DFT results

[r²SCAN] NiPd2Sn4 in R-3m, #166: cell volume V (hexagonal axes, Z = 3) = 424.6 Å³
[HSE] Rb2SnSb2 in Ibam, #72: cell volume V = 880.7 Å³, number of formula units Z = 4
[r²SCAN] K3SbO4 in P-43n, #218: cell volume V = 328.7 Å³, number of atoms in the cell = 16
[PET-OMat-S (machine-learned potential)] Mn6Pd5Ni in Immm (remark: not the ground state): cell volume V = 353.0 Å³, number of atoms in the cell = 24, volume per atom = 14.71 Å³
[GGA-PBEsol] Fe3Cu4Ga in P4/mmm, #123: cell volume V = 92.41 Å³, number of atoms in the cell = 8
[r²SCAN] Ta2C (tantalum hemicarbide) in P-31m, #162: cell volume V (Z = 3) = 124.1 Å³
[GGA-PBEsol] Ge2Sn2SeSTe2 in Pm, #6: cell volume V = 412.2 Å³, number of formula units Z = 2
[N12] Co2RuNi2Al5 in P4mm, #99: cell volume V (Z = 1) = 117.8 Å³
[PET-MAD-S 1.6 (machine-learned potential)] Cr2GaC MAX phase in P63/mmc: cell volume V (8 atoms) = 86.84 Å³
[r²SCAN] Cd2SeTe in Ima2, #46: cell volume V = 1024 Å³, number of formula units Z = 8
[SevenNet-l3i5 (machine-learned potential)] Sn6S5Se in C2/m, #12: cell volume V (24 atoms) = 609.5 Å³
[GGA-PBEsol] Au4Ag7Sb in C2/m, #12: cell volume V (Z = 2) = 417.1 Å³, volume per atom = 17.38 Å³
[r2SCAN+rVV10] BiS2 (bismuth disulfide) in C2/m, #12: cell volume V = 576.2 Å³, number of atoms in the cell = 24
[GGA-PBEsol] W2MoSi5C8 in R3m, #160: cell volume V (hexagonal axes, Z = 3) = 539.2 Å³
[r²SCAN] V3FePt6 in P21/m: cell volume V (Z = 2) = 288.2 Å³
[r²SCAN] LaYB4C4 in P4/m, #83: cell volume V (Z = 1) = 109.6 Å³
[GGA-PBEsol] Mo3Al2Cu3 in P-4m2: cell volume V (Z = 1) = 109.9 Å³
[SevenNet-l3i5 (machine-learned potential)] cubic PbHfO3 in Pm-3m: cell volume V = 71.77 Å³, number of atoms in the cell = 5
[r2SCAN+rVV10] Sc4GeTe4 in P41: cell volume V (36 atoms) = 954.7 Å³
[AM05] Ag4Al in Immm, #71: cell volume V = 163.1 Å³, number of formula units Z = 2
[LDA] InGa2As3 in I-4m2, #119: cell volume V = 287.5 Å³, number of atoms in the cell = 12, volume per atom = 23.96 Å³
[revTPSS] Sr2La in P4/nmm: cell volume V (Z = 2) = 282.5 Å³, volume per atom = 47.08 Å³
[GGA-PBE] Gd3AlC in Pm-3m, #221: cell volume V (5 atoms) = 120.4 Å³, volume per atom = 24.08 Å³
[GFN1-xTB (tight binding)] SnPbSi4Ge6 in Cm, #8: cell volume V = 601.0 Å³, number of atoms in the cell = 24